Calculated properties

Cd4Te3S [R3m, no. 160] by DFT (r2SCAN) → cell volume (hexagonal axes, 24 atoms) 783.1 Å³
Sn3Ge3SeS2Te3 [Cm, no. 8] by DFT-LDA → cell volume 608.2 Å³, number of atoms in the cell 24
WVCN [I-4m2, no. 119] by PET-OMat-S (machine-learned potential) → cell volume (16 atoms) 155.3 Å³
lithium aluminum oxide LiAlO2 [R3m, no. 160] by optB88-vdW → cell volume (hexagonal axes) 109.9 Å³, number of atoms in the cell 12
lanthanum lutetium yttrium oxide La2LuYO6 [P2_1/c, no. 14] by DFT (r2SCAN) → cell volume 299.0 Å³, number of atoms in the cell 20
intermetallic AlNb2Mo3 [Cmmm, no. 65] by MACE-MPA-0 (machine-learned potential) → cell volume (Z = 2) 196.5 Å³
Cs2S [Fm-3m] by DFT (PBE) → cell volume 555.1 Å³, number of atoms in the cell 12, volume per atom 46.26 Å³
intermetallic Au6Sn5 [C2/c, no. 15] by DFT (r2SCAN) → cell volume (44 atoms) 996.0 Å³, volume per atom 22.64 Å³
CaCo2SnO6 [R32] by DFT (PBEsol) → cell volume (hexagonal axes, 30 atoms) 293.9 Å³, volume per atom 9.796 Å³
Pt3S2Se4 [Cm, no. 8] by BEEF-vdW (remark: doubtful: it relaxed to a cell whose proportions differ from the given one's by over 8%) → cell volume 422.0 Å³, number of atoms in the cell 18, volume per atom 23.44 Å³
rhenium oxide ReO2 [Fm-3m, no. 225] by DFT (PBE) → cell volume 117.6 Å³, number of formula units Z 4, volume per atom 9.800 Å³
xenotime YPO4 [I4_1/amd, no. 141] by SevenNet-0 (machine-learned potential) → cell volume 295.8 Å³, number of formula units Z 4